Simulation summary

When monoclinic NbPd2Cu2 (space group C2/m, #12) is calculated with r²SCAN, the wavelength (dip in reflectance) is 540 nm and the reflectance (dip in reflectance) is 53 %.
When an Ag monovacancy in tetragonal Ag2MgGeO4 (space group I-4, #82) (site 2c at 0 0.5 0.25) is calculated with r2SCAN with HSE06 band edges (remark: further charges may be stable), the transition level below conduction band (0/-1) is 0.95 eV.
When B on C's site in ScAlCO (space group P63mc) is calculated with r2SCAN with HSE06 band edges, the unpaired electrons (charge 0) is 1 and the unpaired electrons (charge -1) is 0.00.
When F on Se's site in 3R-MoSeS (space group R3m) is calculated with r2SCAN+rVV10 with HSE06 band edges, the emission width at 300 K (electron capture at charge +1) is 0.27 eV.
We ran r2SCAN+U on MnSc2TeO8 (space group Cmmm) and found that its vibrational free energy (50 K) is 74 meV/atom, its vibrational free energy (100 K) is 74 meV/atom, its vibrational free energy (200 K) is 67 meV/atom, its vibrational free energy (298 K) is 55 meV/atom, its vibrational free energy (600 K) is -19 meV/atom and its vibrational free energy (1000 K) is -172 meV/atom.
When wurtzite beryllium telluride (space group P63mc, #186) (+2.4% biaxial strain in the (0001) plane) is calculated with HSE06+BSE, the refractive index at 589 nm with excitons is 2.954. Measurements on unstrained BeTe (F-43m) find a refractive index of 2.65 (at 589 nm).
When Ta2AlC MAX phase (space group P63/mmc, #194) is calculated with HISS+SOC, the density of states within about 0.2 eV of the Fermi level is 0.284 states/eV per atom.
We ran r²SCAN on monoclinic La4IrPd (space group P21/m, #11) and found that its field gradient Vzz (Pd) is -9.76 ×10²¹ V/m², its field gradient's asymmetry (Pd) is 0.87, its quadrupole coupling size (Pd) is 156 MHz and its highest NQR line (Pd) is 42.1 MHz.
When monoclinic GaC4N2H4Cl3 (space group C2/c, #15) is calculated with r2SCAN+rVV10, the electron mass (along b) is 2.7 m_e and the electron mass (at 5° from a) is 4.0 m_e.
We ran HSE06 on orthorhombic CsRb2CaBr5 (space group Immm, #71) and found that its calculated band gap is 5.17 eV.
When the (100) facet of monoclinic FePt3Ga (space group C2/c, #15) (8.7 Å film) is calculated with HISS (remark: doubtful: it includes the strain energy of another functional's geometry), the surface energy is 1.50 J/m².
When monoclinic Na4MgSi2Se6 (space group C2, #5) is calculated with r²SCAN, the elastic constant (C46) is 2.6 GPa.
We ran r²SCAN on cubic YFeGa3 (space group Pm-3m, #221) and found that its net magnetic moment is 0.00 μB per atom.
When orthorhombic CaZnGa4 (space group Cmcm, #63) is calculated with r²SCAN, the calculated band gap is 0.00 eV.
We ran r²SCAN on monoclinic BaAu11Sn (space group C2/m, #12) and found that its electrons per atom (filled shells, Ba 5p) is 6.0, its band centre from the Fermi level (filled shells, Ba 5p) is -13.61 eV, its electrons per atom (filled shells, Au 5d) is 9.8, its band centre from the Fermi level (filled shells, Au 5d) is -4.41 eV, its electrons per atom (filled shells, Sn 5s) is 1.6 and its band centre from the Fermi level (filled shells, Sn 5s) is -8.05 eV.
We ran r2SCAN+rVV10 on tetragonal Ca2CuO2Br2 (space group I4/mmm, #139) and found that its vibrational free energy (50 K) is 41 meV/atom, its vibrational free energy (100 K) is 38 meV/atom, its vibrational free energy (200 K) is 22 meV/atom, its vibrational free energy (298 K) is -4 meV/atom, its vibrational free energy (600 K) is -125 meV/atom and its vibrational free energy (1000 K) is -343 meV/atom.
We ran r²SCAN on tetragonal CaSi7As2 (space group P-4m2, #115) and found that its net magnetic moment is 0.00 μB per atom.
We ran r²SCAN on tetragonal Y4ScPd5 (space group P4/mmm, #123) and found that its colour CIELAB (L*) is 75, its colour CIELAB (a*) is 6, its colour CIELAB (b*) is 19 and its colour CIELAB (C*) is 20.
When trigonal La2NiPt3In2 (space group P3m1, #156) is calculated with r²SCAN, the states at the Fermi level is 0.49 per eV per atom.
When inverse Heusler Fe2CoGe is calculated with PBEsol, the formation energy is -0.21 eV per atom.
We ran rev-vdW-DF2 on tetragonal Ti6In2N (space group P4/mmm, #123) and found that its density of states within about 0.2 eV of the Fermi level is 1.219 states/eV per atom.
When tetragonal La2Pd3PtP4 (space group P-4m2, #115) is calculated with r²SCAN, the states at Fermi level with spin-orbit coupling is 0.30 per eV per atom.
When trigonal CuTe5 (space group P-3m1, #164) is calculated with rev-vdW-DF2, the net magnetic moment is 0.00 μB per atom.
We ran HSE06 on S on Si's site next to interstitial Ni in diamond cubic Si (space group Fd-3m) (remark: S_Si–Ni_i(-1) has rearranged away from the named sites) and found that its binding energy (positive if they attract) (Fermi level at the conduction band's bottom) is 0.72 eV.